{"compound": "KSbF6", "space_group": "R-3", "method": "r²SCAN", "unit cell volume (hexagonal axes) [Å³]": 435.6, "number of atoms in the cell": 24}
{"compound": "CrW2V5", "space_group": "I4/mmm", "method": "PBEsol", "unit cell volume (Z = 2) [Å³]": 213.6}
{"compound": "Pb2MgSe3", "space_group": "P-3m1", "method": "PBEsol", "unit cell volume (6 atoms) [Å³]": 154.3, "volume per atom [Å³]": 25.72}
{"compound": "cubic NiRbF3", "space_group": "Pm-3m", "method": "r²SCAN+U", "unit cell volume [Å³]": 67.85, "number of formula units Z": 1}
{"compound": "ThCuI", "space_group": "P-3m1", "method": "r²SCAN+rVV10", "unit cell volume (Z = 2) [Å³]": 176.4}
{"compound": "Ag4Ta3Sc", "space_group": "I4mm", "method": "SOGGA11", "unit cell volume (16 atoms) [Å³]": 300.9}
{"compound": "SnSiGe2", "space_group": "P-4m2", "method": "GFN1-xTB (tight binding)", "unit cell volume (4 atoms) [Å³]": 101.0}
{"compound": "Zn3HgY2", "space_group": "P6/mmm", "method": "r²SCAN+rVV10", "unit cell volume [Å³]": 247.6, "number of formula units Z": 2, "volume per atom [Å³]": 20.63}
{"compound": "YLaO3", "space_group": "Imma", "method": "MACE-MPA-0 (machine-learned potential)", "unit cell volume (Z = 4) [Å³]": 316.5}
{"compound": "WTiAs2", "space_group": "Imm2", "method": "PET-OMat-S (machine-learned potential)", "unit cell volume [Å³]": 133.1, "number of atoms in the cell": 8, "volume per atom [Å³]": 16.64}
{"compound": "MoCs3O3F3", "space_group": "R3", "method": "r²SCAN", "unit cell volume (hexagonal axes, 30 atoms) [Å³]": 647.4}
{"compound": "ZnCs2Cl2F2", "space_group": "Pnma", "method": "r²SCAN+rVV10", "unit cell volume [Å³]": 717.6, "number of atoms in the cell": 28}